First-principles data

β-tin(II) telluride was studied in PBE, where its unit cell volume equals 266.8 Å³, its number of atoms in the cell equals 8 and its volume per atom equals 33.35 Å³. Al2 Ga3 P2 Sb3 (I$\bar{4}$m2, No. 119) was studied in r2SCAN, where its conventional cell volume (20 atoms) equals 506.6 Å³. B4 Fe2 V1 (Immm, No. 71) was studied in r2SCAN, where its volume of the conventional unit cell (Z = 2) equals 111.6 Å³. Within optB86b-vdW, Zn2In2S5 (R3m) is found to have a volume of the unit cell (hexagonal axes) of 597.2 Å³, a number of atoms in the cell of 27 and a volume per atom of 22.12 Å³.